Q: What does r2SCAN meta-GGA give for orthorhombic LaLu3Se4F4 (No. 44) (remark: doubtful: the cell and its end members may not have kept one structure)?
A: The enthalpy of mixing ΔH_mix from the Cmcm end members LuSeF and LaSeF is 30.64 meV per atom.